DFT results

| crystal | symmetry | method | remark | result |
|---|---|---|---|---|
| intermetallic HfRh6In5 | Cmmm | DFT-r2SCAN | - | elastic constant C11 265 GPa; elastic constant C12 111 GPa; elastic constant C13 154 GPa; elastic constant C22 265 GPa; elastic constant C23 152 GPa; elastic constant C33 216 GPa |
| Zr6RhP2 (zirconium rhodium phosphide) | P-62m | DFT-r2SCAN | metallic, and in good metals electrons carry most of the heat | Pugh ratio (K/G) 2.07; vl 5.72 km s⁻¹; sound velocity vT (shear mode) 3.10 km s⁻¹; average sound velocity 3.46 km s⁻¹; θD 385 K; κL,min 0.93 W/m·K |
| Fr2Co3S4 (francium cobalt sulfide) | Ibam | r2SCAN+rVV10 | - | size of the spin moment per cobalt atom with spin-orbit interaction included 2.19 μB |
| Li3Tc2O6 (lithium technetium oxide) | C2/m | DFT-r2SCAN | - | energy above the convex hull 55 meV per atom; cohesive energy per atom 5.01 eV/atom; ρ_calc 4.90 g/cm³ |